First-principles data

r2SCAN meta-GGA gives bismuth platinate pyrochlore a formation energy from the elements of -0.98 eV per atom. SCAN+rVV10 predicts that SrPb2Se3 (space group #164) has a formation energy from the elements of -1.14 eV per atom.